Computed values

| compound | space group | theory | result |
|---|---|---|---|
| UPd2Ge2 | #139 | DFT-r2SCAN | unit cell volume (Z = 2) 185.2 Å³; volume per atom 18.52 Å³ |
| HfTiIr2Ag2Ga2 | #115 | DFT-HSE06 | volume of the unit cell 127.3 Å³; number of formula units Z 1; volume per atom 15.91 Å³ |
| Co3Ru2Si10 | I4/mmm | DFT-PBEsol | volume of the unit cell 401.0 Å³; number of atoms in the cell 30 |
| TiGe | #63 | DFT-r2SCAN | unit cell volume 127.8 Å³; number of atoms in the cell 8; volume per atom 15.97 Å³ |
| silica | #33 | DFT-PBEsol | unit cell volume (Z = 4) 180.7 Å³ |
| La5YBi2Te4 | #5 | HISS | volume of the conventional unit cell 812.6 Å³; number of atoms in the cell 24 |
| Te2O2SeS | #6 | rVV10 | unit cell volume (6 atoms) 121.4 Å³ |
| diiodine pentoxide | #14 | DFT-r2SCAN | unit cell volume 439.5 Å³; number of formula units Z 4 |
| tantala | #65 | PET-OMat-S+D3(BJ) (machine-learned potential) | volume of the conventional unit cell (14 atoms) 196.0 Å³ |
| BaV2B2O7 | #63 | PBE+U | unit cell volume (48 atoms) 634.6 Å³; volume per atom 13.22 Å³ |
| AuAg2Sb | #156 | RPBE | unit cell volume 84.59 Å³; number of atoms in the cell 4; volume per atom 21.15 Å³ |
| titanium(III) oxide | #12 | DFT-r2SCAN | unit-cell volume 210.2 Å³; number of formula units Z 4 |
| VOF | P1 | DFT-HSE06 | unit cell volume (9 atoms) 97.20 Å³ |
| Sn4SiC3 | #156 | MACE-MPA-0 (machine-learned potential) | volume of the unit cell (Z = 1) 144.5 Å³; volume per atom 18.07 Å³ |
| ordered Cu3Ga0.75Al0.25 | #123 | DFT-r2SCAN | unit cell volume 193.9 Å³; number of atoms in the cell 16 |
| MnFe2Pt4Ni4 | #71 | DFT-r2SCAN | unit cell volume (22 atoms) 287.1 Å³ |
| PtAu | R-3m | DFT-PBE | cell volume (hexagonal axes) 100.0 Å³; number of atoms in the cell 6 |
| Y3HgTe2 | #71 | r2SCAN+rVV10 | unit-cell volume (Z = 2) 344.8 Å³ |
| KCN | Pmmn | vdW-DF3-opt1 | unit cell volume 128.6 Å³; number of formula units Z 2; volume per atom 21.44 Å³ |
| SiGe2 | #20 | DFT-r2SCAN | cell volume V 478.4 Å³; number of atoms in the cell 24; volume per atom 19.93 Å³ |
| La4Pt4SbAs3 | #44 | DFT-HSE06 | volume of the conventional unit cell 554.1 Å³; number of atoms in the cell 24 |
| Cs2TlScCl6 | #225 | DFT-r2SCAN | cell volume V (40 atoms) 1354 Å³ |
| dititanium nitride | #227 | DFT-r2SCAN | unit cell volume (Z = 16) 592.8 Å³ |
| PtCo5Al6 | #65 | PET-OMat-S (machine-learned potential) | unit cell volume 292.0 Å³; number of formula units Z 2 |
| Ru6CoCu | #200 | MACE-MPA-0 (machine-learned potential) | conventional cell volume 109.7 Å³; number of atoms in the cell 8; volume per atom 13.71 Å³ |
| CuMg3O4 | #166 | DFT-r2SCAN | cell volume V (hexagonal axes) 222.8 Å³; number of atoms in the cell 24 |
| Pb3NiO4 | #167 | DFT-r2SCAN | unit-cell volume (hexagonal axes) 774.1 Å³; number of atoms in the cell 48 |
| Na2V2O3S3 | #160 | DFT-PBEsol | unit cell volume (hexagonal axes) 434.8 Å³; number of formula units Z 3 |
| Lu2GeMoO8 | #82 | DFT-r2SCAN | volume of the unit cell (Z = 2) 274.8 Å³; volume per atom 11.45 Å³ |
| half-Heusler LiInSn | - | DFT-PBEsol | volume of the conventional unit cell 303.2 Å³; number of formula units Z 4 |
| WMoSSe3 | P3m1 | HSE06+D3(BJ) | conventional cell volume 109.8 Å³; number of atoms in the cell 6 |
| GaIn5As6 | Pmm2 | DFT-r2SCAN | cell volume V 329.7 Å³; number of formula units Z 1; volume per atom 27.47 Å³ |